DFT results

HSE06 gives a-Mg0.59Si0.41O1.21N0.13 (remark: a learned potential made the glass) a computed gap with tail states of 4.387 eV.

HSE06 gives amorphous La40Si37Y17Ti6 oxynitride with 31% N (remark: a learned potential made the glass) a computed gap with tail states of 3.861 eV.